Crystal & Symmetry & Method & Computed Eg^dir [eV] \\
\hline
BCeN₂ & P1̄ & HSE06 hybrid DFT & 2.14 \\